compound & space group & case & method & remark & result \\
\hline
Ba2Cu(PO4)2 & C2/m & - & r2SCAN+U & - & mean atoms-in-molecules (AIM) basin volume for Ba 24.7 Å^3; mean atoms-in-molecules (AIM) basin volume for Cu 13.4 Å^3; mean atoms-in-molecules (AIM) basin volume for P 2.8 Å^3; mean atoms-in-molecules (AIM) basin volume for O 16.2 Å^3 \\
Cu3Sn3S8 & R-3m & - & r²SCAN & - & spin contribution to the total magnetic moment with SOC 1.00 μB per formula unit \\
FeGeOSe & Pca2$_1$ & - & r2SCAN+rVV10 & - & net magnetic moment μ 0.00 μB per atom \\
PbSrPBr & R3m & - & GGA-PBEsol & - & mean atomic volume 30.2 Å³/atom \\
Hf$_2$TiPtN & P4/mmm & - & r²SCAN & - & ε″ (interband, 3 eV) 12; ε″ (interband, 5 eV) 9.9 \\
MgPdSn$_4$ & I4/mcm & - & r²SCAN & - & stiffness coefficient c$_{11}$ 102 GPa; stiffness coefficient c$_{12}$ 32.5 GPa; stiffness coefficient c$_{13}$ 44.4 GPa; stiffness coefficient c$_{33}$ 64.4 GPa; stiffness coefficient c$_{44}$ 4.0 GPa; stiffness coefficient c$_{66}$ 30.9 GPa \\
FrBa2Ni2F9 & R3m & - & r2SCAN+U shifted to the HSE06 gap & - & ordinary-ray index of refraction at a wavelength of 589 nm 1.62; refractive index along the c axis at 589 nm 1.61 \\
Mg2Be2SSe3 & P3m1 & - & evGW@r2SCAN & - & calculated smallest direct gap 5.032 eV \\
Tl$_2$SeBr$_6$ & I4/m & - & r2SCAN+rVV10 shifted to the HSE06 gap & - & calculated onset–gap separation (E$_{onset}$ − E$_{gap}$) 0.31 eV; energy at which direct absorption first reaches 10 per micrometre 2.74 eV; absorption coefficient at 589 nm from direct transitions 0.00 per μm; ideal solar cell efficiency for a 0.5 μm thick absorber with direct absorption only 8.8 % \\
MgHg$_3$Zn$_2$S$_6$ & Cm & Cl incorporated on the S sublattice (next to 2 Hg and 2 Zn), 1 of 18 replaced & r2SCAN+D3(BJ) & doubtful: it includes the strain energy of another functional's geometry & substitutional energy 0.50 eV \\
Ag$_2$Sc$_2$ZrS$_6$ & P$\bar{3}$1m & - & r²SCAN & - & mean atomic volume 20.6 Å³/atom \\
MoRh6Sn & P4/mmm & +2% biaxial strain in the (001) plane & MGGAC & - & average DOS within approximately ±0.2 eV of the Fermi level 0.620 states/eV per atom \\
As(0001)/monolayer MoSSe (S side down) contact & - & - & r2SCAN+rVV10 & - & rigid work of separation 0.278 J m-2; interlayer distance 3.318 Å; WF of the contact 4.359 eV; shift of the vacuum level caused by the 2D overlayer -0.461 eV \\
Ca$_2$IrSi$_3$ & Fmmm & - & r²SCAN & - & Ca 3d contribution to N(E$_F$) in states per eV per Ca atom 0.27; Ir 5d contribution to N(E$_F$) in states per eV per Ir atom 0.59; Si 3p contribution to N(E$_F$) in states per eV per Si atom 0.44 \\
Nb$_8$Mn$_3$Fe$_5$ & Pm$\bar{3}$m & - & r²SCAN & - & mean atomic volume 14.4 Å³/atom \\
α-KHF$_2$ & - & missing F atom & DD-RSH-CAM & - & transition level (1−/1+) above E$_v$ 10.24 eV; transition level (1−/1+) below E$_c$ 3.79 eV \\
Ti$_4$AgGa$_5$ & P4/mmm & - & r²SCAN & - & stiffness coefficient c$_{11}$ 211 GPa; stiffness coefficient c$_{12}$ 57.5 GPa; stiffness coefficient c$_{13}$ 95.2 GPa; stiffness coefficient c$_{33}$ 170 GPa; stiffness coefficient c$_{44}$ 71.4 GPa; stiffness coefficient c$_{66}$ 54.1 GPa \\
the interface of TiN(111) on Si(111) & - & - & r²SCAN & an idealized interface; this method failed its lab check & electron Schottky barrier height 0.13 eV; Schottky barrier height for holes 0.65 eV \\
IrSi$_3$P$_3$ & P1 & - & r²SCAN & - & E$_{coh}$ (SOC) 4.77 eV atom⁻¹ \\
HfZrO$_4$ & P2$_1$/c & 600 K & r²SCAN & - & lattice contribution to the thermal conductivity 6.8 W/m·K; lattice contribution to thermal conductivity in the isotopically pure limit 6.8 W/m·K; phonon thermal conductivity for a grain size of 100 nm 5.2 W/m·K; phonon thermal diffusivity 2.3 mm²/s; ρc_v 3.03 MJ/(m³ K); specific-heat-weighted anharmonic phonon linewidth in percent of frequency 4.2 \\
alpha-SnO & - & N incorporated on the O sublattice adjacent to K incorporated on the Sn sublattice & HSE & - & pairing energy (E$_F$ at the VBM, > 0 is attractive) -0.84 eV; pairing energy (E$_F$ at midgap, > 0 is attractive) -0.84 eV; pairing energy (E$_F$ at the CBM, > 0 is attractive) -0.84 eV; pairing energy (neutral defects, > 0 is attractive) -0.84 eV \\
Ba$_4$CrNb$_3$O$_{12}$ & Im$\bar{3}$m & - & r2SCAN+U & - & bulk modulus B$_0$ 176 GPa \\
amorphous SiO2/largely crystalline HfO2 with an oxide layer of 75% Zr and 25% Al & - & - & r2SCAN with HSE06's opening & a learned potential made the glass & calculated slab bandgap 5.039 eV \\
Cd$_3$NpO$_6$ & R$\bar{3}$ & - & r²SCAN & - & energy above hull (E$_{hull}$) 0.0 meV per atom; cohesive energy 4.45 eV atom⁻¹; crystallographic density D$_x$ 7.75 g/cc; energy of formation including the spin-orbit interaction -2.016 eV atom⁻¹ \\